orthorhombic ZrNbFe2P2 in Pmn2_1 | MACE-MPA-0 (machine-learned potential) | volume 13 A^3/atom
monoclinic CaP3 in C2/m | DFT-r2SCAN | volume 20 A^3/atom